Simulation summary

Tl2SrZrSe4 (P2/m) by r²SCAN+rVV10 shifted to the HSE06 gap => refractive index at long wavelengths 2.98, electronic permittivity 8.87, refractive index at 589 nm 3.67, birefringence at long wavelengths 0.397, birefringence at 589 nm 1.093, onset of direct absorption at 1 per μm 1.63 eV
Y2WMoB8 (Pmc2_1), temperature: 300 by r²SCAN => lattice thermal conductivity in its best direction at 300 K by the Boltzmann equation in r2SCAN 45.62 W/(m K), mean lattice thermal conductivity with one isotope of each element at 300 K by the Boltzmann equation in r2SCAN 40.93 W/(m K), share of the heat-carrying phonons' scattering that is by four-phonon collisions at 300 K by the Boltzmann equation in r2SCAN 1.3 %, free path beyond which half of the heat is carried at 300 K by the Boltzmann equation in r2SCAN 242.2 nm, lattice thermal conductivity along a at 300 K by the Boltzmann equation in r2SCAN 45.62 W/(m K), lattice thermal conductivity along b at 300 K by the Boltzmann equation in r2SCAN 35.84 W/(m K)
BaPdSn2Si (I4mm) by r²SCAN => states at Fermi level with spin-orbit coupling 0.32 per eV per atom
Ta2NbRu (P4/mmm) by r²SCAN => quadrupole coupling size (Nb) 76.9 MHz, highest NQR line (Nb) 12.8 MHz, field gradient Vzz (Ru) -7.63 ×10²¹ V/m², field gradient's asymmetry (Ru) 0.00, quadrupole coupling size (Ru) 84.9 MHz, highest NQR line (Ru) 25.5 MHz
L10 MnIr (P4/mmm) by r²SCAN => states at the Fermi level 0.47 per eV per atom
Nb6W5Mo (Immm) by r²SCAN => formation energy -0.05 eV per atom
RbAlPH (P6_3mc), (0001) biaxial strain, ε = +1.5% by HSE06 => lowest optical phonon at the zone centre (negative if imaginary) 60.87 cm⁻¹
amorphous B57C22H21 at 1.436 g/cm³ by r²SCAN+rVV10 (remark: a learned potential made the glass) => Young's modulus 104.116 GPa, mean coordination 4.705, mean bond length 1.720 Å, formation energy 0.206 eV/atom, pressure -2.898 GPa
Th4Ge3Se (I4/mmm) by r²SCAN+rVV10 => formation energy -1.18 eV per atom
CaPb4Se3S2 (Cm) by r²SCAN => mean electronic relative permittivity 12.18, long-wavelength refractive index (mean over directions) 3.490
MoP2 (Cmc2_1), negative charge carriers (e⁻) by r²SCAN + SOC (remark: The undoped crystal's own electrons and holes change the coefficient by 10 μV/K or more up to 10²¹ per cm³ at 300 K, up to 10²¹ at 600 K and up to 10²¹ at 900 K, and the second set's often at heavier doping and lower temperature too. Those values, of which some even have their sign reversed, hang on the overlap, and on giving electrons and holes the same relaxation time. r2SCAN can close a real gap. HSE06 gives these bands no gap) => Seebeck coefficient at 300 K (doping 1e+18 per cm³) 1 μV/K, Seebeck coefficient at 300 K (doping 1e+19 per cm³) 1 μV/K, Seebeck coefficient at 300 K (doping 1e+20 per cm³) 1 μV/K, Seebeck coefficient at 300 K (doping 1e+21 per cm³) -1 μV/K
TiRhSn (P63/mmc) by r²SCAN => field gradient Vzz (Sn) 14.0 ×10²¹ V/m², field gradient's asymmetry (Sn) 0.00
In3GaN2As2 (Amm2) by HSE06 => bulk modulus 91 GPa
Cs3Hg2CdCl9 (P-3m1) by r²SCAN + SOC => valence spin splitting 0.00 meV, valence spin splitting coefficient α 0.00 eV Å, conduction spin splitting 0.00 meV, conduction spin splitting coefficient α 0.00 eV Å
ScHfCo2 (P4/mmm) by r²SCAN => formation energy -0.39 eV per atom
Ni4ZnAl3(110) slab (P4/mmm), 8.1 Å thick by SG4 => work function 4.76 eV
GaAlO3 (R32), interstitial O (O(i)), defect formation energy minimized over growth conditions by r²SCAN with HSE06 band edges (remark: further charges may be stable) => formation energy with Fermi level at valence band top (charge +1) 3.03 eV, formation energy with Fermi level at valence band top (charge 0) 4.48 eV, formation energy with Fermi level at valence band top (charge -1) 8.80 eV, formation energy with Fermi level at valence band top (charge -2) 12.23 eV
Zr4CoCuAs2 (Pm) by r²SCAN => mean Bader charge (Zr) 1.45 e, mean Bader charge (Co) -1.40 e, mean Bader charge (Cu) -1.23 e, mean Bader charge (As) -1.58 e
Ba4InGa5Si2 (Imm2) by HSE06 => volume 29.0 Å³ per atom
LaSbSe (Imm2) by r²SCAN+rVV10 => states at Fermi level with spin-orbit coupling 0.06 per eV per atom
La2RuIn8 (P4/mmm) by r²SCAN => width of hyperbolic range 0.00 eV, mean interband ε2 from 800 to 2500 nm 43
MoSeS (P-6m2), interstitial Se (Se(i)), defect formation energy minimized over growth conditions by r²SCAN+rVV10 with HSE06 band edges (remark: further charges may be stable) => formation energy with Fermi level at valence band top (charge -1) 5.00 eV, formation energy with Fermi level at valence band top (charge -2) 6.36 eV
Zn6Ga8Al (P-31m) by r²SCAN => permittivity at 633 nm (ε1) -37, permittivity at 633 nm (ε2) 28
wurtzite ZnO, interstitial N atom (N(i)) by HSE06 (remark: further charges may be stable) => emission width at 300 K (hole capture at charge 0) 0.78 eV
LaZrP2 (R-3m) by r²SCAN => reflectance (450 nm) 37 %, reflectance (550 nm) 38 %, reflectance (633 nm) 33 %, reflectance (650 nm) 32 %
Tb2Ni2Zn(011) slab (Immm), without spin polarization by PBEsol => surface energy 1.37 J/m²
InGa2Al3P6 (Pmm2) by r²SCAN => lowest optical phonon at the zone centre (negative if imaginary) 71.18 cm⁻¹, mean lattice thermal conductivity at 300 K 30.27 W/(m K), mean lattice thermal conductivity at 300 K with a single isotope of each element 30.75 W/(m K)
CsYbI3 (Pnma) by r²SCAN+rVV10 => mean electron effective mass 0.65 electron masses
Sr2CaLa (P4mm) by r²SCAN => field gradient Vzz (Ca) -0.33 ×10²¹ V/m², field gradient's asymmetry (Ca) 0.00, quadrupole coupling size (Ca) 0.323 MHz, highest NQR line (Ca) 0.069 MHz, field gradient Vzz (La) -1.20 ×10²¹ V/m², field gradient's asymmetry (La) 0.00
Mg14TiZn (P-6m2) by r²SCAN => shear modulus 23.7 GPa, Young's modulus 60.2 GPa, Poisson ratio 0.27, density 2.19 g/cm³, hydrostatic bulk modulus 43.6 GPa, universal anisotropy index 0.39
V5W(PO4)6 (P1) by r²SCAN+U shifted to the HSE06 gap => refractive index at long wavelengths 1.85, electronic permittivity 3.41, refractive index at 589 nm 1.88, birefringence at long wavelengths 0.062, birefringence at 589 nm 0.163, onset of direct absorption at 1 per μm 1.63 eV
LaZn6 (Pnma) by r²SCAN => plasma frequency 3.25 eV, rms Fermi velocity 4.37 ×10⁵ m/s, resistivity times mean free path 22.3 ×10⁻¹⁶ Ω m², lowest plasma frequency 2.87 eV, highest plasma frequency 3.69 eV, resistivity times mean free path along best axis 17.8 ×10⁻¹⁶ Ω m²